Computed values

compound	symmetry	theory	result
CaYNi₂Ge₂	P3̄m1	DFT-PBEsol	crystal density 5.97 g/cm^3; density of states at the Fermi level 0.68 per eV per atom
CsScTe2	R3m	DFT-r2SCAN	crystal density 4.935 g/cm^3; average nearest-neighbor distance ⟨dNN⟩ 3.176 Å; lattice constant a 4.348 Å; c lattice constant 26.69 Å; average Sc-site bond length (6 nearest neighbors) 2.979 Å
TiMn₃RuP₄	P2₁/m	r²SCAN+rVV10	crystal density 5.82 g/cm^3; energy above the lowest-energy combination of other phases 83 meV/atom; cohesive energy (E_coh) 4.73 eV/atom; density of states at the Fermi level 0.38 per eV per atom
Ta₅S₈	C2/m	r²SCAN+rVV10	crystal density 8.26 g/cm^3